orthorhombic Ga5P3Se2S in Pmm2; r2SCAN meta-GGA; constant-volume heat capacity (Cv, 50 K): 66 J/(mol K); constant-volume heat capacity (Cv, 100 K): 141 J/(mol K); constant-volume heat capacity (Cv, 200 K): 218 J/(mol K); constant-volume heat capacity (Cv, 298 K): 245 J/(mol K); constant-volume heat capacity (Cv, 600 K): 266 J/(mol K); constant-volume heat capacity (Cv, 1000 K): 272 J/(mol K)